r2SCAN+rVV10 predicts that Pr2Ni2I in Cmcm has a number of 5d electrons per praseodymium atom in filled states of 2.3, a mean energy of the filled praseodymium 5d states measured from the Fermi level of -2.37 eV, a number of 3d electrons per nickel atom in filled states of 8.8, a mean energy of the filled nickel 3d states measured from the Fermi level of -2.10 eV, a number of 5p electrons per iodine atom in filled states of 5.2 and a mean energy of the filled iodine 5p states measured from the Fermi level of -5.07 eV.

r²SCAN predicts that tetragonal Ca5Au2Bi in I4/mcm, tetragonal has a number of 5d electrons per gold atom in filled states of 9.8, a mean energy of the filled gold 5d states measured from the Fermi level of -4.95 eV, a number of 6s electrons per bismuth atom in filled states of 1.9, a mean energy of the filled bismuth 6s states measured from the Fermi level of -11.09 eV, a number of 6p electrons per bismuth atom in filled states of 4.9 and a mean energy of the filled bismuth 6p states measured from the Fermi level of -2.60 eV.

r²SCAN gives orthorhombic Fe4CoIr5 in Pmmm, orthorhombic a number of 3d electrons per iron atom in filled states of 6.5, a mean energy of the filled iron 3d states measured from the Fermi level of -3.74 eV, a number of 3d electrons per cobalt atom in filled states of 7.6, a mean energy of the filled cobalt 3d states measured from the Fermi level of -3.15 eV, a number of 5d electrons per iridium atom in filled states of 8.1 and a mean energy of the filled iridium 5d states measured from the Fermi level of -3.32 eV.

r²SCAN predicts that monoclinic Hf2Zn2Ga in C2/m, monoclinic has a number of 5d electrons per hafnium atom in filled states of 3.3, a mean energy of the filled hafnium 5d states measured from the Fermi level of -1.84 eV, a number of 3d electrons per zinc atom in filled states of 9.9, a mean energy of the filled zinc 3d states measured from the Fermi level of -7.50 eV, a number of 4s electrons per gallium atom in filled states of 1.3 and a mean energy of the filled gallium 4s states measured from the Fermi level of -7.14 eV.